First-principles data

Q: What does r2SCAN give for rhombohedral Al2 B1 Ga1 In1 N5 (#160)?
A: The volume of the conventional unit cell (hexagonal axes) is 321.3 Å³, the number of atoms in the cell is 30 and the volume per atom is 10.71 Å³.

Q: What does optPBE-vdW give for tetragonal Ga2 N5 Sb3 (#119)?
A: The cell volume V (20 atoms) is 316.2 Å³.

Task: estimate the r2SCAN+SOC result for trigonal Ge2 Si3 Sn1 (#156).
Answer: volume of the conventional unit cell (Z = 2) 278.6 Å³ and volume per atom 23.22 Å³

Q: What does optB88-vdW give for tetragonal Al3 As2 P1 (#119)?
A: The unit cell volume is 270.3 Å³, the number of formula units Z is 2 and the volume per atom is 22.52 Å³.

Task: estimate the PET-OMat-S (machine-learned potential) result for monoclinic Cu1 Si2 Ti2 (#12).
Answer: cell volume V (Z = 4) 287.1 Å³

Q: What does r2SCAN give for orthorhombic Cs2 F5 Sb1 (#63)?
A: The unit cell volume is 682.2 Å³ and the number of atoms in the cell is 32.

Task: estimate the PBEsol result for tetragonal Al1 Ge2 O6 Ta1 (#123).
Answer: volume of the unit cell (Z = 1) 114.2 Å³

Task: estimate the r2SCAN+rVV10 result for Zn3Sb2P4 (Pc).
Answer: conventional cell volume (72 atoms) 1637 Å³

Q: What does LDA give for MgSnAsSb (R3m)?
A: The unit cell volume (hexagonal axes, Z = 3) is 359.7 Å³ and the volume per atom is 29.97 Å³.

Task: estimate the PBEsol result for rhombohedral ordered Hg₀.₂₅Cd₀.₇₅S (#160).
Answer: volume of the conventional unit cell (hexagonal axes, 24 atoms) 599.7 Å³

Q: What does OFR2 give for full-Heusler Co₂MnGe?
A: The unit cell volume is 180.8 Å³, the number of atoms in the cell is 16 and the volume per atom is 11.30 Å³.

Q: What does r2SCAN give for trigonal Co1 O6 Pd1 Sr1 (#163)?
A: The volume of the unit cell is 235.0 Å³ and the number of formula units Z is 2.

Task: estimate the HSE06 result for trirutile Cr₂WO₆.
Answer: conventional cell volume 185.6 Å³ and number of formula units Z 2

Q: What does HSE06 give for hexagonal Ru1 Sn8 (#189)?
A: The unit cell volume is 227.4 Å³ and the number of formula units Z is 1.

Q: What does revTPSS give for orthorhombic C8 Rb1 (#70)?
A: The cell volume (72 atoms) is 966.2 Å³ and the volume per atom is 13.42 Å³.

Task: estimate the GFN1-xTB (tight binding) result for monoclinic Nb1 S4 Se4 W3 (#8).
Answer: volume of the conventional unit cell 422.1 Å³ and number of formula units Z 2

Q: What does PBEsol give for rhombohedral Hg1 In4 Sb4 Te1 (#160)?
A: The conventional cell volume (hexagonal axes, 30 atoms) is 1041 Å³.

Task: estimate the r2SCAN+rVV10 result for orthorhombic Al5 Co1 Pd1 Sr1 (#44).
Answer: unit cell volume (16 atoms) 288.5 Å³

Q: What does PET-OMat-S (machine-learned potential) give for monoclinic Au3 Mo1 Ni1 (#15)?
A: The cell volume V is 321.2 Å³ and the number of formula units Z is 4.

Task: estimate the PET-OMat-S (machine-learned potential) result for orthorhombic Au1 Eu1 (#63).
Answer: cell volume (8 atoms) 223.1 Å³

Q: What does PBEsol give for Y2SiAlC (P4/mmm)?
A: The unit cell volume (5 atoms) is 92.10 Å³.

Q: What does r2SCAN+D4 give for tetragonal ordered Zn₀.₅Cd₀.₅S (#123)?
A: The unit-cell volume is 72.87 Å³ and the number of atoms in the cell is 4.

Task: estimate the r2SCAN result for defect chalcopyrite CdGa₂S₄.
Answer: unit cell volume (14 atoms) 319.8 Å³ and volume per atom 22.84 Å³

Task: estimate the r2SCAN+rVV10 result for PdSeS (C2/m).
Answer: unit cell volume (12 atoms) 232.0 Å³ and volume per atom 19.33 Å³